Mn2TiSnO6 (No. 146) / r2SCAN+U / ⟨q_Bader⟩(Mn) 1.53 e / ⟨q_Bader⟩(Ti) 2.40 e / ⟨q_Bader⟩(Sn) 2.56 e / ⟨q_Bader⟩(O) -1.34 e
Mg2ZnN2 (C2/m) / r2SCAN / centroid of the Mg-projected phonon DOS 321 cm-1 / centroid of the Zn-projected phonon DOS 175 cm-1 / centroid of the N-projected phonon DOS 491 cm-1
SrFe3(P2O7)2 (No. 14), evaluated at temperature T = 300 K / r2SCAN+U / wavenumber below which vibrational modes carry 50% of the heat current 60 cm-1 / wavenumber below which vibrational modes carry 90% of the heat current 166 cm-1
FePt4 (No. 87) / LDA+SOC / DOS near EF (about ±0.4 eV) 1.181 states/eV per atom / highest spin moment of any atom 2.930 μB / largest absolute orbital contribution to an atom's magnetic moment 0.033 μB